DFT results

We ran optPBE-vdW on trigonal TiNb3C2P2 in P3m1 and found that its unit cell volume (8 atoms) is 108.5 Å³ and its volume per atom is 13.56 Å³.
When trigonal WMoSe2S2 in P-3m1 is calculated with HSE06+D3, the unit cell volume is 213.0 Å³ and the number of formula units Z is 2.
When trigonal Ba6AgP2 in P-31m is calculated with r2SCAN+rVV10, the unit cell volume is 429.2 Å³ and the number of atoms in the cell is 9.
When orthorhombic CoNiAl3 in Imm2 is calculated with MACE-MPA-0 (machine-learned potential), the unit cell volume is 131.8 Å³, the number of formula units Z is 2 and the volume per atom is 13.18 Å³.
We ran AM05 on trigonal NbMoCSi in P3m1 and found that its unit cell volume (Z = 1) is 51.73 Å³.
We ran HSE06+D3 on rhombohedral BiGa2Te2 in R3m and found that its unit cell volume (hexagonal axes, 30 atoms) is 900.3 Å³.
When tetragonal MgIn2GeN4 in I-42m is calculated with HSE06 hybrid DFT, the unit cell volume is 216.2 Å³ and the number of formula units Z is 2.
We ran PBE+U on Li3Co4BiO8 in C2/m and found that its unit cell volume (32 atoms) is 325.4 Å³.